First-principles data

DFT-HSE06 run on hexagonal GeSb₄Te₇ in No. 164, Sb 3d5/2 core electrons finished: core-level binding energy referenced to the VBM = 526.17 eV